Computed values

Crystal  Space group  Functional  Result
NiS2  No. 14  r2SCAN+rVV10  partial DOS of Ni 3d states at EF per eV and Ni atom 0.077; partial DOS of S 3p states at EF per eV and S atom 0.026
Zr3In7  C2/m  DFT (r2SCAN)  partial DOS of Zr 4d states at EF per eV and Zr atom 0.86; partial DOS of In 5s states at EF per eV and In atom 0.059; partial DOS of In 5p states at EF per eV and In atom 0.17
Y5MgPd6  No. 71  DFT (r2SCAN)  partial DOS of Y 4d states at EF per eV and Y atom 0.70; partial DOS of Pd 4d states at EF per eV and Pd atom 0.16
Sc4IrZnGa2  R-3m  DFT (r2SCAN)  partial DOS of Sc 3d states at EF per eV and Sc atom 0.48; partial DOS of Ir 5d states at EF per eV and Ir atom 0.48; partial DOS of Zn 3d states at EF per eV and Zn atom 0.009; partial DOS of Ga 4s states at EF per eV and Ga atom 0.040; partial DOS of Ga 4p states at EF per eV and Ga atom 0.19